{"formula": "trigonal Ga2AlN2As", "sg": "P3m1", "case": "external pressure of 6 GPa", "xc": "PBEsol", "frequency of the lowest Γ-point optical mode (negative values denote imaginary frequencies) [cm⁻¹]": 31.71}
{"formula": "tetragonal CoPt8", "sg": "I4/mmm", "case": "external pressure of 5 GPa", "xc": "MEAM (force field)", "frequency of the lowest Γ-point optical mode (negative values denote imaginary frequencies) [cm⁻¹]": 106.2}
{"formula": "rhombohedral InGeSb2", "sg": "R-3m", "xc": "r2SCAN", "frequency of the lowest Γ-point optical mode (negative values denote imaginary frequencies) [cm⁻¹]": 82.90}
{"formula": "orthorhombic YLu3Zr2P6", "sg": "Amm2", "case": "(010) biaxial strain, ε = -0.75%", "xc": "PBEsol", "frequency of the lowest Γ-point optical mode (negative values denote imaginary frequencies) [cm⁻¹]": 80.52}
{"formula": "TaCo2Al", "sg": "Fm-3m", "xc": "EAM (force field)", "frequency of the lowest Γ-point optical mode (negative values denote imaginary frequencies) [cm⁻¹]": 181.8}
{"formula": "trigonal ordered MgS0.625Se0.25Te0.125", "sg": "P3m1", "xc": "PET-OMat-S (machine-learned potential)", "frequency of the lowest Γ-point optical mode (negative values denote imaginary frequencies) [cm⁻¹]": 24.37}
{"formula": "hexagonal Pt3Pd3Ge2Si", "sg": "P-6", "xc": "PET-OMAD-S (machine-learned potential)", "frequency of the lowest Γ-point optical mode (negative values denote imaginary frequencies) [cm⁻¹]": 45.12}
{"formula": "SbInSe2", "sg": "Cm", "xc": "r2SCAN", "frequency of the lowest Γ-point optical mode (negative values denote imaginary frequencies) [cm⁻¹]": 47.95}
{"formula": "MoCuAl4", "sg": "P4/mmm", "xc": "MACE-MPA-0 (machine-learned potential)", "remark": "doubtful: it relaxed to a cell whose proportions differ from the given one's by over 8%", "frequency of the lowest Γ-point optical mode (negative values denote imaginary frequencies) [cm⁻¹]": 132.3}
{"formula": "tetragonal ordered GaP0.25As0.5Sb0.25", "sg": "I-4", "case": "under uniaxial strain of -3% in the [110] direction", "xc": "LC-ωPBE", "frequency of the lowest Γ-point optical mode (negative values denote imaginary frequencies) [cm⁻¹]": 88.86}
{"formula": "monoclinic ordered SrMgPtSi1.5Ge0.5", "sg": "C2", "xc": "PBEsol", "frequency of the lowest Γ-point optical mode (negative values denote imaginary frequencies) [cm⁻¹]": 76.48}
{"formula": "L12 FePd3", "sg": "Pm-3m", "xc": "PBEsol", "frequency of the lowest Γ-point optical mode (negative values denote imaginary frequencies) [cm⁻¹]": 136.0}